Calculated properties

Calculations on Hf6TaWC8 (I4/mmm) with PBEsol yield a cell volume V of 375.7 Å³ and a number of atoms in the cell of 32. Calculations on NiCu2Pt (P4/mmm) with PBEsol yield a conventional cell volume (Z = 1) of 48.37 Å³ and a volume per atom of 12.09 Å³. With r2SCAN, we obtain for NiP8 (I-4) a cell volume (18 atoms) of 314.5 Å³. Calculations on PbPdF6 (R-3) with r2SCAN yield a unit-cell volume (hexagonal axes) of 310.8 Å³, a number of atoms in the cell of 24 and a volume per atom of 12.95 Å³. Calculations on NaMn2InTe4 (I-42m) with PBE yield a volume of the conventional unit cell of 555.3 Å³, a number of formula units Z of 2 and a volume per atom of 34.70 Å³. With r²SCAN+rVV10, we obtain for La4NiSb5 (P63/mmc) a unit-cell volume of 612.4 Å³ and a number of formula units Z of 2. Calculations on matlockite lead chlorofluoride with r²SCAN+rVV10 yield a cell volume (6 atoms) of 120.1 Å³. With HSE06, we obtain for MgReO3 (P-1) a unit cell volume (10 atoms) of 105.5 Å³. With HSE06+D3(BJ), we obtain for Hf2ZrSSe5 (P3m1) a unit-cell volume of 207.9 Å³ and a number of atoms in the cell of 9. Calculations on Cu (copper) with B3LYP yield a cell volume V of 50.20 Å³ and a number of atoms in the cell of 4. Calculations on MgLa2SiS6 (R-3) with HSE06 yield a cell volume V (hexagonal axes) of 619.1 Å³ and a number of atoms in the cell of 30. Calculations on ordered CdAs0.5P0.5 (P2_1/c) with HSE06 yield a unit-cell volume (16 atoms) of 364.5 Å³. Calculations on Si5C3SnGe (Cm) with PBE yield a unit cell volume of 292.7 Å³ and a number of formula units Z of 2. Calculations on MnPd2N (I4/mmm) with PBE yield a unit cell volume of 99.68 Å³ and a number of formula units Z of 2. Calculations on DyCu2Ga3 (P6/mmm) with r2SCAN yield a conventional cell volume of 96.36 Å³, a number of atoms in the cell of 6 and a volume per atom of 16.06 Å³. Calculations on orthorhombic strontium plumbate (Pnma) with vdW-DF3-opt2 yield a conventional cell volume (20 atoms) of 299.8 Å³. Calculations on Dy2InTe (Cmcm) with r²SCAN+rVV10 yield a cell volume (Z = 4) of 446.4 Å³ and a volume per atom of 27.90 Å³. Calculations on V3Cr (C2/m) with r2SCAN yield a cell volume V of 101.7 Å³, a number of atoms in the cell of 8 and a volume per atom of 12.71 Å³. Calculations on TlSn2Se2Cl (Pmn2_1) with optB86b-vdW yield a cell volume of 341.9 Å³ and a number of atoms in the cell of 12. Calculations on CdAlSbSe (R3m) with optB88-vdW yield a cell volume (hexagonal axes, 12 atoms) of 360.0 Å³. With optB86b-vdW, we obtain for matlockite-type bismuth oxychloride a unit cell volume of 112.7 Å³, a number of formula units Z of 2 and a volume per atom of 18.78 Å³. With CHGNet 0.3.0 (machine-learned potential), we obtain for Ba2BiVO6 (P4/mmm) a volume of the conventional unit cell (10 atoms) of 153.1 Å³. With MACE-MPA-0 (machine-learned potential), we obtain for V3InN4 (Pm-3m) (remark: not the ground state) a unit cell volume of 81.90 Å³ and a number of formula units Z of 1. With r²SCAN+D3(BJ)-ATM, we obtain for ordered In2Se0.5S2.5 (Cm) a unit cell volume (20 atoms) of 472.1 Å³.